Computed values

formula	symmetry	case	method	figure of merit zT at 600 K and optimal hole doping, with κl scaled from its 300 K value
BeGeP2	No. 122	-	derived from AMSET without the carriers' screening of phonons (r2SCAN's bands fitted to HSE06's, with spin-orbit coupling), and from the phonons' Boltzmann equation (r2SCAN)	0.105
ordered ZnTe0.5S0.5	No. 122	temperature: 600, bands: hse06, carriers: holes, doping: 19	derived from AMSET without the carriers' screening of phonons (r2SCAN's bands fitted to HSE06's, with spin-orbit coupling), and from the phonons' Boltzmann equation (r2SCAN)	0.081
AlCuSeS	No. 9	temperature: 300	derived from AMSET without the carriers' screening of phonons (r2SCAN's bands fitted to HSE06's, with spin-orbit coupling), and from the phonons' Boltzmann equation (r2SCAN)	0.195